Task: estimate the DFT (PBEsol) result for cubic cerium technetium germanide Ce$_4$Tc$_7$Ge$_6$ (Im$\bar{3}$m).
Answer: total magnetic moment 0.00 μB per formula unit

Q: What does r2SCAN meta-GGA give for tetragonal barium magnesium ruthenium oxide BaMgRu$_2$O$_8$ (I$\bar{4}$) (remark: another spin order may be lower)?
A: The total magnetic moment is 1.99 μB per formula unit.

Q: What does DFT (PBEsol) give for MnPd2Pt9 (P4/mmm) (remark: doubtful)?
A: The total magnetic moment is 4.07 μB per formula unit.

Task: estimate the HSE06+D3 result for orthorhombic yttrium bismuth sulfide YBiS$_3$ (Pnma).
Answer: total magnetic moment 0.00 μB per formula unit

Q: What does r²SCAN+rVV10 give for rhombohedral rhodium iridium sulfide RhIrS$_3$ (R$\bar{3}$)?
A: The total magnetic moment is 0.00 μB per formula unit.

Q: What does DFT (PBE) give for tetragonal cesium silver titanium telluride Cs$_2$Ag$_2$TiTe$_4$ (P4$_2$/nnm)?
A: The total magnetic moment is 0.00 μB per formula unit.

Task: estimate the TM result for trigonal Ir-Co compound IrCo (P$\bar{3}$m1) (remark: other calculations of this phase find no net moment).
Answer: total magnetic moment 1.74 μB per formula unit

Task: estimate the r²SCAN+rVV10 result for tetragonal lead indium telluride Pb$_4$InTe$_5$ (I4/mmm).
Answer: total magnetic moment 0.00 μB per formula unit

Q: What does HSE06 hybrid DFT give for BeCdGe2As4 (I-4)?
A: The total magnetic moment is 0.00 μB per formula unit.

Task: estimate the HSE06 hybrid DFT result for SrCuCoF7 (C2/c).
Answer: total magnetic moment 0.00 μB per formula unit

Task: estimate the r²SCAN+U result for orthorhombic FeCaSiO$_4$ (Imma).
Answer: total magnetic moment 0.00 μB per formula unit

Q: What does r2SCAN meta-GGA give for AgGeSbSe3 (Cc)?
A: The total magnetic moment is 0.00 μB per formula unit.

Q: What does r2SCAN meta-GGA give for hexagonal VSrSi$_3$O$_9$ (P$\bar{6}$c2)?
A: The total magnetic moment is 0.00 μB per formula unit.

Task: estimate the r2SCAN meta-GGA result for hexagonal Ce-Pt-Al compound CePt$_4$Al$_4$ (P6$_3$/mmc) (remark: the magnetic order is undecided).
Answer: total magnetic moment 0.00 μB per formula unit

Q: What does r2SCAN meta-GGA give for orthorhombic SnPdYb?
A: The total magnetic moment is 0.00 μB per formula unit.

Task: estimate the r2SCAN meta-GGA result for tetragonal Ca$_{11}$C$_2$N$_{10}$ (P4$_2$/mnm).
Answer: total magnetic moment 0.00 μB per formula unit